Calculated properties

[r²SCAN] SrCaLa2Rh in P4/mmm: elastic modulus c11 = 68.7 GPa, elastic modulus c12 = 25.2 GPa, elastic modulus c13 = 18.6 GPa, elastic modulus c33 = 50.1 GPa, elastic modulus c44 = 13.7 GPa, elastic modulus c66 = 17.6 GPa
[r²SCAN] ScNb3C4 in Cmmm: small-sphere absorption in water over the 400–700 nm range = 12 μm²/μm³, small-sphere absorption in water over the 700–1350 nm range = 11 μm²/μm³
[r²SCAN] YMoN2 in Pnma: elastic modulus c11 = 489 GPa, elastic modulus c12 = 100 GPa, elastic modulus c13 = 94.8 GPa, elastic modulus c22 = 435 GPa, elastic modulus c23 = 126 GPa, elastic modulus c33 = 459 GPa
[HSE06+SOC] Ca3Ga5 in Cmcm, holes: Seebeck coefficient α for a doping density of 1e+20/cm³ at 300 K = 5 μV K⁻¹, Seebeck coefficient α for a doping density of 1e+21/cm³ at 300 K = 3 μV K⁻¹